According to PBEsol, PbTi₂KO₆ (C2/c) has a cell volume (Z = 4) of 629.7 Å³.
At the r2SCAN+rVV10 level, Y₂C₆Sb (P3̄m1) shows a unit cell volume of 127.3 Å³ and a number of formula units Z of 1.
According to r2SCAN+D4, P2O (Pnma) has a volume of the unit cell (Z = 4) of 179.3 Å³.
According to r2SCAN, AlMg₂Gd₃Si₂O₁₂ (I4₁/acd) has a unit cell volume (Z = 8) of 1818 Å³ and a volume per atom of 11.36 Å³.
According to r2SCANh, CdSe₂ (Pnnm) has a unit cell volume (6 atoms) of 152.2 Å³ and a volume per atom of 25.36 Å³.
At the PBEsol level, Pb₂ZnMgSb₄ (I4̄) shows a unit cell volume of 546.3 Å³, a number of atoms in the cell of 16 and a volume per atom of 34.14 Å³.
At the r2SCAN level, TaCoN₂ (R3̄m) shows a unit cell volume (hexagonal axes) of 120.0 Å³, a number of formula units Z of 3 and a volume per atom of 10.00 Å³.
According to r2SCAN+D3(BJ), C₂H₄Sb₄ (Cc) has a unit cell volume (Z = 4) of 798.0 Å³ and a volume per atom of 19.95 Å³.
According to revTPSS, Zn₃Cd₂Te₅ (I4̄m2) has a volume of the conventional unit cell of 613.3 Å³ and a number of formula units Z of 2.
At the PBEsol level, NiLi₂O₃ (C2/m) shows a unit-cell volume of 189.2 Å³ and a number of atoms in the cell of 24.
According to MACE-MPA-0 (machine-learned potential), USbTe (P4/nmm) has a cell volume V of 168.3 Å³ and a number of formula units Z of 2.
At the PBEsol level, Fe₂Mg₉Ca (P6/mmm) shows a unit cell volume of 251.2 Å³, a number of formula units Z of 1 and a volume per atom of 20.93 Å³.
According to PBEsol, CuFr₂Cl₅ (P4/mmm) has a unit-cell volume of 260.1 Å³ and a number of formula units Z of 1.
At the PET-OMat-S (machine-learned potential) level, RuAg (P6̄m2) shows a unit cell volume of 31.24 Å³, a number of formula units Z of 1 and a volume per atom of 15.62 Å³.
At the PBEsol level, Ag2IBr (P4/mmm) shows a unit cell volume (4 atoms) of 99.58 Å³ and a volume per atom of 24.90 Å³.
According to r2SCAN, AgVMoTeO8 (P2/c) has a cell volume of 326.2 Å³ and a number of atoms in the cell of 24.
At the BEEF-vdW level, MgBeSe2 (I-42d) shows a conventional cell volume (16 atoms) of 350.1 Å³.
According to PBE, CsCrCl4 (C2/c) has a volume of the conventional unit cell (Z = 4) of 939.8 Å³ and a volume per atom of 39.16 Å³.
At the r2SCAN level, PtNbCs (P4/nmm) shows a volume of the unit cell (6 atoms) of 201.4 Å³.
According to PET-MAD-S 1.6 (machine-learned potential), Au₃KS₂ (C2/m) has a unit cell volume of 639.2 Å³, a number of formula units Z of 4 and a volume per atom of 26.63 Å³.
At the r2SCAN level, LaGe (Cmcm) shows a unit cell volume (Z = 4) of 216.2 Å³.
At the rigid-ion Morse (force field) level, SrCaMg4O6 (C2/m) shows a volume of the unit cell of 287.2 Å³ and a number of formula units Z of 2.
According to r2SCAN, GdCoPb5 (P4/mmm) has a cell volume (7 atoms) of 185.9 Å³ and a volume per atom of 26.55 Å³.
At the PET-OMat-S (machine-learned potential) level, CdMgSTe (I-4m2) shows a unit cell volume of 381.3 Å³, a number of formula units Z of 4 and a volume per atom of 23.83 Å³.